Simulation summary

Hf2RuAu3 in P4mm was studied in DFT (r2SCAN), where its states at Fermi level with spin-orbit coupling equals 0.20 per eV per atom.